{"formula": "Sc8CoAu2", "sg": "No. 12", "xc": "r²SCAN", "sizes of spin moments (with spin-orbit coupling, Co) [μB]": 1.25, "net spin moment (with spin-orbit coupling) [μB per formula unit]": 0.98}
{"formula": "MnPaTeS2", "sg": "P21/m", "xc": "r²SCAN", "sizes of spin moments (with spin-orbit coupling, Mn) [μB]": 4.19, "sizes of spin moments (with spin-orbit coupling, Pa) [μB]": 0.70}
{"formula": "Rb3Na2IrO6", "sg": "No. 12", "xc": "r²SCAN", "sizes of spin moments (with spin-orbit coupling, Ir) [μB]": 0.72, "net spin moment (with spin-orbit coupling) [μB per formula unit]": 1.86}
{"formula": "Rb4Np3PuS8", "sg": "No. 166", "xc": "r2SCAN+rVV10", "sizes of spin moments (with spin-orbit coupling, Np) [μB]": 3.48, "sizes of spin moments (with spin-orbit coupling, Pu) [μB]": 4.61, "net spin moment (with spin-orbit coupling) [μB per formula unit]": 8.73}
{"formula": "TiVWMn", "sg": "No. 216", "xc": "r²SCAN", "sizes of spin moments (with spin-orbit coupling, V) [μB]": 1.18, "sizes of spin moments (with spin-orbit coupling, W) [μB]": 0.35, "sizes of spin moments (with spin-orbit coupling, Mn) [μB]": 1.01, "net spin moment (with spin-orbit coupling) [μB per formula unit]": 1.76}
{"formula": "CaLaBi", "sg": "No. 139", "xc": "r2SCAN+rVV10", "sizes of spin moments (with spin-orbit coupling, La) [μB]": 0.26, "net spin moment (with spin-orbit coupling) [μB per formula unit]": 0.47}
{"formula": "NaPu2F6", "sg": "I4/mmm", "xc": "r2SCAN+U", "sizes of spin moments (with spin-orbit coupling, Pu) [μB]": 4.65}
{"formula": "Cr2SbTe6", "sg": "P-31m", "xc": "r2SCAN+rVV10", "sizes of spin moments (with spin-orbit coupling, Cr) [μB]": 3.15, "sizes of spin moments (with spin-orbit coupling, Te) [μB]": 0.15}
{"formula": "ZrMnPt6", "sg": "No. 123", "xc": "r²SCAN", "sizes of spin moments (with spin-orbit coupling, Mn) [μB]": 4.18, "net spin moment (with spin-orbit coupling) [μB per formula unit]": 4.99}
{"formula": "Cs2OsO4", "sg": "No. 63", "xc": "r2SCAN+rVV10", "sizes of spin moments (with spin-orbit coupling, Os) [μB]": 0.65, "sizes of spin moments (with spin-orbit coupling, O) [μB]": 0.17}
{"formula": "Pb2PtNpO6", "sg": "No. 12", "xc": "r²SCAN", "sizes of spin moments (with spin-orbit coupling, Np) [μB]": 0.88}
{"formula": "FeRhIr2", "sg": "No. 139", "xc": "r²SCAN", "sizes of spin moments (with spin-orbit coupling, Fe) [μB]": 3.19, "net spin moment (with spin-orbit coupling) [μB per formula unit]": 3.46}
{"formula": "WOTe7Cl5", "sg": "No. 54", "xc": "r2SCAN+rVV10", "sizes of spin moments (with spin-orbit coupling, W) [μB]": 0.29}
{"formula": "V2IrPd", "sg": "No. 59", "xc": "r²SCAN", "sizes of spin moments (with spin-orbit coupling, V) [μB]": 1.22}
{"formula": "BaCo4Sn6", "sg": "No. 121", "xc": "r²SCAN", "sizes of spin moments (with spin-orbit coupling, Co) [μB]": 0.63, "net spin moment (with spin-orbit coupling) [μB per formula unit]": 1.99}
{"formula": "CaAu(SeO3)2", "sg": "No. 15", "xc": "r²SCAN", "sizes of spin moments (with spin-orbit coupling, Au) [μB]": 0.46}
{"formula": "Ra2NpCmO6", "sg": "C2/m", "xc": "r²SCAN", "sizes of spin moments (with spin-orbit coupling, Np) [μB]": 1.72, "sizes of spin moments (with spin-orbit coupling, Cm) [μB]": 6.13}
{"formula": "NpTiS3", "sg": "No. 62", "xc": "r²SCAN", "sizes of spin moments (with spin-orbit coupling, Np) [μB]": 3.53, "sizes of spin moments (with spin-orbit coupling, Ti) [μB]": 0.58}
{"formula": "Sc3PaS6", "sg": "No. 11", "xc": "r²SCAN", "sizes of spin moments (with spin-orbit coupling, Pa) [μB]": 0.89, "net spin moment (with spin-orbit coupling) [μB per formula unit]": 1.22}
{"formula": "EuI2·2H2O", "sg": "No. 15", "xc": "r²SCAN", "sizes of spin moments (with spin-orbit coupling, Eu) [μB]": 6.82, "net spin moment (with spin-orbit coupling) [μB per formula unit]": 6.98}
{"formula": "CrAu5", "sg": "No. 8", "xc": "r²SCAN", "sizes of spin moments (with spin-orbit coupling, Cr) [μB]": 3.74}
{"formula": "LaNpF6", "sg": "No. 44", "xc": "r²SCAN", "sizes of spin moments (with spin-orbit coupling, Np) [μB]": 3.39, "net spin moment (with spin-orbit coupling) [μB per formula unit]": 3.89}
{"formula": "Tl2CoF6", "sg": "No. 12", "xc": "r2SCAN+U", "sizes of spin moments (with spin-orbit coupling, Co) [μB]": 3.06, "sizes of spin moments (with spin-orbit coupling, F) [μB]": 0.11}
{"formula": "CrRh3Ir2", "sg": "No. 11", "xc": "r²SCAN", "sizes of spin moments (with spin-orbit coupling, Cr) [μB]": 2.43, "sizes of spin moments (with spin-orbit coupling, Ir) [μB]": 0.33, "net spin moment (with spin-orbit coupling) [μB per formula unit]": 1.14}
{"formula": "Sr2AmVO6", "sg": "Fm-3m", "xc": "r²SCAN", "sizes of spin moments (with spin-orbit coupling, Am) [μB]": 4.53, "sizes of spin moments (with spin-orbit coupling, V) [μB]": 0.59, "net spin moment (with spin-orbit coupling) [μB per formula unit]": 5.81}
{"formula": "Th3PuO8", "sg": "No. 166", "xc": "r²SCAN", "sizes of spin moments (with spin-orbit coupling, Pu) [μB]": 3.50, "net spin moment (with spin-orbit coupling) [μB per formula unit]": 3.85}
{"formula": "HgCoPu2O8", "sg": "No. 65", "xc": "r2SCAN+U", "sizes of spin moments (with spin-orbit coupling, Co) [μB]": 2.53, "sizes of spin moments (with spin-orbit coupling, Pu) [μB]": 1.75}
{"formula": "K3AcU2Te6", "sg": "No. 12", "xc": "r2SCAN+rVV10", "sizes of spin moments (with spin-orbit coupling, U) [μB]": 2.67, "net spin moment (with spin-orbit coupling) [μB per formula unit]": 5.79}
{"formula": "TaWSe4", "sg": "Pm", "xc": "r2SCAN+rVV10", "sizes of spin moments (with spin-orbit coupling, W) [μB]": 0.18}
{"formula": "Ce5ThN6", "sg": "No. 12", "xc": "r²SCAN", "sizes of spin moments (with spin-orbit coupling, Ce) [μB]": 0.63, "net spin moment (with spin-orbit coupling) [μB per formula unit]": 3.75}
{"formula": "CrFe2Pt9", "sg": "No. 123", "xc": "r²SCAN", "sizes of spin moments (with spin-orbit coupling, Cr) [μB]": 3.27, "sizes of spin moments (with spin-orbit coupling, Fe) [μB]": 3.56}
{"formula": "V6Ru5Pt", "sg": "No. 65", "xc": "r²SCAN", "sizes of spin moments (with spin-orbit coupling, Ru) [μB]": 0.25, "sizes of spin moments (with spin-orbit coupling, Pt) [μB]": 0.28, "net spin moment (with spin-orbit coupling) [μB per formula unit]": 7.10}